Calculated properties

orthorhombic Ba$_{3}$GeO(010) grown on silica(001) (I$\bar{4}$2d) by r²SCAN+rVV10 -> shortest distance across 1.59 Å, interface dipole -2.60 eV
hexagonal AuSn(10$\bar{1}$1) grown on cubic aluminum arsenide (110) by r²SCAN+rVV10 -> shortest distance across 2.47 Å, interface dipole -0.14 eV
P3221 SiO2(01-11) on P3121 GaPO4(10-12) by r²SCAN+rVV10 -> shortest distance across 1.55 Å
cubic BaMoO$_{3}$(100) grown on tetragonal niobium arsenide (001) by r²SCAN+rVV10 -> shortest distance across 2.08 Å
P63/mmc Ti(0001) on P3121 BaZnO2(0001) by r²SCAN+rVV10 -> shortest distance across 1.92 Å, interface dipole 2.63 eV
tetragonal diplatinum silicide (101) grown on rhombohedral antimony telluride (0001) by r²SCAN+rVV10 -> shortest distance across 2.62 Å, interface dipole 0.62 eV
Fm-3m NbN(100) on Fm-3m Rb2TeCl6(100) by r²SCAN+rVV10 -> shortest distance across 2.51 Å, interface dipole -0.726 eV
cubic yttrium phosphide (100) grown on rhombohedral molybdenum disulfide (0001) by r²SCAN+rVV10 -> shortest distance across 3.39 Å, interface dipole -0.61 eV
Pnma PtSi(101) on Pm-3m SrTiO3(110) by r²SCAN+rVV10 -> shortest distance across 1.67 Å, interface dipole 1.03 eV
orthorhombic YGe$_{3}$(010) grown on cubic titanium carbide (100) by r²SCAN+rVV10 -> shortest distance across 1.98 Å, contact potential 0.340 eV
P63/mcm Sc5Ge3(0001) on P-3m1 SrZn2P2(0001) by r²SCAN+rVV10 -> shortest distance across 2.47 Å, interface dipole -1.81 eV
hexagonal AuSn(0001) grown on trigonal tellurium(10$\bar{1}$0) by r²SCAN+rVV10 -> shortest distance across 2.63 Å
cubic Ti$_{3}$AlN(100) grown on tetragonal zinc antimonate (100) by r²SCAN+rVV10 -> shortest distance across 1.79 Å, interface dipole -2.12 eV
orthorhombic tantalum monoboride (010) grown on rhombohedral chromia(01$\bar{1}$2) by r²SCAN+rVV10 -> shortest distance across 2.15 Å, interface dipole 0.47 eV
rhombohedral bismuth(01$\bar{1}$2) grown on cubic magnesium ditelluride (110) by r²SCAN+rVV10 -> shortest distance across 2.90 Å, interface dipole -0.67 eV
tetragonal TaNi$_{2}$(001) grown on cubic strontium sulfide (100) by r²SCAN+rVV10 -> shortest distance across 2.44 Å, interface dipole 2.92 eV
Fm-3m PaN(111) on I41/amd YPO4(100) by r²SCAN+rVV10 -> shortest distance across 2.35 Å, interface dipole -0.297 eV
cubic LaMg(100) grown on trigonal CaMg$_{2}$Sb$_{2}$(0001) by r²SCAN+rVV10 -> shortest distance across 3.12 Å, interface dipole -0.240 eV
hexagonal Zr$_{5}$Al$_{3}$C(0001) grown on cubic HoRh(111) by r²SCAN+rVV10 -> shortest distance across 2.54 Å
tetragonal Pd$_{4}$Se(100) grown on cubic zinc sulfide (110) by r²SCAN+rVV10 -> shortest distance across 2.34 Å, interface dipole -0.222 eV
R-3m PdCoO2(0001) on P3121 GeO2(01-11), fit 3 by r²SCAN+rVV10 -> shortest distance across 2.02 Å
hexagonal lutetium(0001) grown on cubic zirconia(111) by r²SCAN+rVV10 -> shortest distance across 2.10 Å, interface dipole 0.08 eV
tetragonal tungsten trioxide (001) grown on cubic carbon(100) by r²SCAN+rVV10 -> shortest distance across 1.26 Å
cubic indium oxide (100) grown on cubic lead telluride (100) by r²SCAN+rVV10 -> shortest distance across 2.26 Å